Computed values

1. ScMnPdPt (space group F-43m, no. 216): DFT-r2SCAN magnetic moment per formula unit 4.61 μB
2. CoAlO3 (space group R-3, no. 148): DFT-r2SCAN magnetic moment per formula unit 0.00 μB
3. Pb2IrO4 (space group P42/mbc, no. 135): DFT-r2SCAN magnetic moment per formula unit 0.00 μB
4. TaNiBi (space group Pmma, no. 51): DFT-r2SCAN magnetic moment per formula unit 0.00 μB